At the DFT-r2SCAN level, Ba3Ga4Ge4 (space group C2/m) shows a Re(ε) at 633 nm of 7.0 and an imaginary part of the dielectric function at 633 nm of 18. At the DFT-r2SCAN level, Pt2Sb (platinum antimonide) (space group Aea2, no. 41) shows a Re(ε) at 633 nm of -1.3 and an imaginary part of the dielectric function at 633 nm of 27. According to DFT-r2SCAN, BaMg3 (space group Cmcm) has a Re(ε) at 633 nm of -15 and an imaginary part of the dielectric function at 633 nm of 18. At the DFT-r2SCAN level, the Pt-Ta-Ga compound Pt2TaGa (space group P4/mmm, no. 123) shows a Re(ε) at 633 nm of -3.8 and an imaginary part of the dielectric function at 633 nm of 17.